First-principles data

CuPt₄Ni in P4/mmm
functional: r2SCAN+SOC
Cu orbital moment for magnetization along the c axis: -0.004 μB
orbital moment per Cu atom (M ∥ a): -0.003 μB

NaKPo in Pnma
functional: r2SCAN shifted to the HSE06 gap+SOC
refractive index n (λ → ∞): 2.29
high-frequency relative permittivity: 5.23
refractive index at 589 nm: 2.55
static electronic birefringence: 0.026
optical birefringence at 589 nm: 0.085
E_onset (direct absorption, α = 1/μm): 1.43 eV

Ba₂P in I4₁/amd
functional: DFT (PBEsol)
elastic tensor component C33: 18.25 GPa
elastic tensor component C44: 8.09 GPa
intraband plasma frequency ωp (isotropic average): 2.137 eV
intraband plasma frequency ωp (E ∥ ab): 2.271 eV
intraband plasma energy for polarisation parallel to the c axis: 1.842 eV
direction-averaged resistivity scaling figure of merit (ρ0λ): 38.05 10⁻¹⁶ Ω m²

ZnCu₅P in P4/mmm
functional: DFT (r2SCAN)
total magnetic moment per atom: 0.0 Bohr magnetons per atom